DFT results

ZrMoO$_{4}$ [C2/m, No. 12] by r2SCAN+U (remark: without LO-TO splitting) → ω$_{max}$(Γ) 781 cm-1
Ba5Ru2O9Br2 [P63/mmc] by r2SCAN and HSE06 → ε$_{∞}$ 3.71, ionic contribution to the dielectric constant 8.72, refraction index 1.93, Δn 0.062, below-gap reflectance 0.100, α$_{e}$ 43.3 Å³ per formula unit
SrFeCoP$_{2}$ [I$\bar{4}$m2, No. 119] by GGA-PBEsol → wavenumber of the lowest-lying optical phonon at the Brillouin zone centre (negative if imaginary) 123.6 cm-1
CsTlGeS3 [P-1] by r2SCAN+rVV10 → energy above the ground-state hull 0.0 meV atom⁻¹, cohesive energy (E$_{coh}$) 3.58 eV/atom, D$_{calc}$ 4.66 g/cm³, energy of formation including the spin-orbit interaction -0.820 eV/atom
Ba$_{2}$MgPd$_{4}$Sb$_{3}$ [P$\bar{4}$m2, No. 115] by r²SCAN → absorptive part of the interband relative permittivity at 0.5 eV 53, absorptive part of the interband relative permittivity at 0.75 eV 26, absorptive part of the interband relative permittivity at 1 eV 19, absorptive part of the interband relative permittivity at 1.25 eV 17, absorptive part of the interband relative permittivity at 1.5 eV 18, absorptive part of the interband relative permittivity at 2 eV 8.6
MnSbO4 [I41md] by r2SCAN+U → energy above the ground-state hull 13 meV atom⁻¹, D$_{calc}$ 6.08 g/cm³, energy of formation including the spin-orbit interaction -1.810 eV/atom
rutile HfO$_{2}$, V$_{\mathrm{O}}$, at the defect's most favorable μ limit by r2SCAN with HSE06 band edges (remark: further charges may be stable) → energy of defect formation with the Fermi level at the gap centre 0.12 eV
(110)-oriented WCo$_{2}$Al surface [P4/mmm, No. 123], film thickness 3.8 Å by GGA-PBEsol → surface energy 2.97 J/m^2
half-Heusler HfPdSn, +2.4% equibiaxial strain in (111), other strain components zero by r²SCAN → theoretical E$_{g}$^dir 1.453 eV
SrAl2O4 [P21], -1.5% biaxial strain in the (010) plane by r²SCAN → distance from oxygen to the furthest atom in its first coordination sphere 1.768 angstrom, out-of-plane strain normal to (010) 1.218 %
ZnTa$_{2}$O$_{6}$ [P4$_{2}$/mnm, No. 136], Zn$_{\mathrm{i}}$, at the defect's most favorable μ limit by r2SCAN with HSE06 band edges (remark: further charges may be stable) → defect formation energy ΔH$_{D}$,q (q = +2, E$_{F}$ = E$_{V}$) -4.96 eV
Mn₂AgSnS₄ [I-4] by GGA-PBEsol → magnetic moment 0.00 μB/atom
RbCu$_{2}$VS$_{4}$ [Ama2, No. 40], conduction-band electrons by r2SCAN + spin-orbit coupling (remark: The undoped crystal's own electrons and holes change the coefficient by 10 μV/K or more up to 10¹⁹ per cm³ at 900 K, and the second set's often at heavier doping and lower temperature too. Those values hang on the gap, and on giving electrons and holes the same relaxation time. r2SCAN usually makes a gap too narrow; The electrons are so heavy that they may hop rather than move in bands, which the calculation assumes) → thermoelectric power (TEP) at 900 K with doping of 1e+18 per cubic centimetre -217 uV/K, thermoelectric power (TEP) at 900 K with doping of 1e+19 per cubic centimetre -622 uV/K, thermoelectric power (TEP) at 900 K with doping of 1e+20 per cubic centimetre -437 uV/K, thermoelectric power (TEP) at 900 K with doping of 1e+21 per cubic centimetre -239 uV/K
Sr$_{2}$IrPtN$_{2}$ [Pmmm, No. 47] by HSE → density of states N(E) averaged over approximately E$_{F}$ ± 0.4 eV 0.234 states/eV per atom
CuInSn [P4$_{2}$/mmc, No. 131] by HSE12 → theoretical band-gap energy 0.00 eV
Ti5Co6Ni [Immm], at 4.5 GPa by r²SCAN → lattice parameter along the a axis 3.964 angstrom, b-axis length 6.171 angstrom, lattice parameter c 11.82 angstrom, D$_{calc}$ 7.486 g/cm³, mean NN distance 2.435 angstrom, shortest Ni–X distance (X in the first shell) 2.580 angstrom